MACE-MPA-0+D3(BJ) (machine-learned potential) gives BiSbSTe₂ in #160 a volume of the unit cell (hexagonal axes, Z = 3) of 451.0 Å³ and a volume per atom of 30.06 Å³.

r2SCAN+rVV10 predicts that MgTiN₂ in #166 has a unit cell volume (hexagonal axes, Z = 3) of 116.6 Å³ and a volume per atom of 9.720 Å³.

optPBE-vdW predicts that YCl in #12 has a unit cell volume of 227.3 Å³ and a number of atoms in the cell of 8.

r2SCAN+rVV10 predicts that K₂PmScSe₄ in #10 has a cell volume V (8 atoms) of 223.5 Å³ and a volume per atom of 27.94 Å³.

PBE gives Co₆NiRh in #187 a unit cell volume of 91.12 Å³ and a number of formula units Z of 1.

HISS predicts that Co₆AlGaSi₄ in #191 (remark: doubtful) has a unit cell volume of 150.4 Å³ and a number of formula units Z of 1.

r²SCAN gives KLiCrO₄ in #9 a unit cell volume (Z = 4) of 430.4 Å³.

r²SCAN gives RuPdO₄ in #65 a unit cell volume of 127.7 Å³, a number of formula units Z of 2 and a volume per atom of 10.64 Å³.

r²SCAN predicts that Hf₂ZrB₆ in #191 has a volume of the unit cell of 90.09 Å³ and a number of formula units Z of 1.

r²SCAN predicts that Cd4S3Se in C2/m has a unit-cell volume of 336.3 Å³, a number of atoms in the cell of 16 and a volume per atom of 21.02 Å³.

SOGGA11 gives Hf₃Zr₂NbN₆ in #156 a unit cell volume (Z = 1) of 137.3 Å³.

r²SCAN predicts that LaNbSi₃ in #194 has a cell volume V (10 atoms) of 195.6 Å³ and a volume per atom of 19.56 Å³.

PBEsol predicts that H₄NiO₂Br₂ in #12 has a unit cell volume of 255.4 Å³ and a number of atoms in the cell of 18.

r²SCAN predicts that K2Na5O2Br2Cl in I4/mmm has a volume of the unit cell of 529.7 Å³ and a number of atoms in the cell of 24.

r²SCAN gives Zr5Co in P4/mmm a volume of the conventional unit cell (6 atoms) of 124.2 Å³ and a volume per atom of 20.70 Å³.

BEEF-vdW predicts that TiSiC₂ in #115 has a unit-cell volume (4 atoms) of 47.55 Å³.

MACE-MPA-0 (machine-learned potential) gives Ba₂TiSnO₆ in #123 a unit cell volume of 138.4 Å³ and a number of formula units Z of 1.

MACE-MPA-0+D3(BJ) (machine-learned potential) gives In₆Se₅S in #8 a unit cell volume (24 atoms) of 712.3 Å³.

PBEsol predicts that NiCo₂Si₆ in #164 has a unit cell volume of 113.3 Å³ and a number of formula units Z of 1.

PBEsol gives CsReS4 in I41/amd a unit cell volume of 781.2 Å³ and a number of atoms in the cell of 24.

HSE06+D3(BJ) predicts that Zr₂TaS₅Te in #8 has a cell volume V of 386.5 Å³ and a number of formula units Z of 2.

SCAN predicts that SnSeS in #74 has a unit cell volume (Z = 8) of 607.1 Å³.

SevenNet-0 (machine-learned potential) predicts that AgAlOSe in #160 has a volume of the unit cell (hexagonal axes, Z = 3) of 229.5 Å³.

PBEsol gives Nb₃Mo₄ in #166 a unit-cell volume (hexagonal axes) of 339.8 Å³ and a number of formula units Z of 3.